Formula; Space group; Method; Result
NiFe; R-3m; PBEsol; volume of the conventional unit cell (hexagonal axes, Z = 3) 64.67 Å³
triclinic Zn3Al2Sb2Te3; P1, no. 1; r2SCAN+rVV10; unit cell volume (Z = 1) 286.5 Å³
monoclinic Mg6SeS5; Pm, no. 6; HSE06; "unit cell volume 278.5 Å³; number of formula units Z 1"
orthorhombic NbNiAs; Pnma, no. 62; r2SCAN; "unit cell volume 169.4 Å³; number of formula units Z 4"
Sr2PdCu3Ga4; P-4m2; r2SCAN; cell volume (10 atoms) 190.4 Å³
hexagonal LiCaBi; P63/mmc, no. 194; PBEsol; "unit cell volume 151.3 Å³; number of atoms in the cell 6"
monoclinic ZrSi2O6; C2, no. 5; RPBE; "unit cell volume (18 atoms) 294.8 Å³; volume per atom 16.38 Å³"
tetragonal Ni3Ga2Al; P4/mmm, no. 123; r2SCAN; "volume of the unit cell 71.12 Å³; number of atoms in the cell 6"
CrAs2; Cmc21; r2SCAN+rVV10; "volume of the conventional unit cell 182.0 Å³; number of formula units Z 4"
monoclinic TiO2; C2/c, no. 15; PBE; "volume of the conventional unit cell 788.4 Å³; number of formula units Z 16; volume per atom 16.42 Å³"
orthorhombic CuZnAlSb2; Pmmm, no. 47; PBE; "cell volume V 108.8 Å³; number of atoms in the cell 5"
monoclinic BiSb3Se2Te4; Cm, no. 8; PBE+D3(BJ); "conventional cell volume 617.9 Å³; number of formula units Z 2"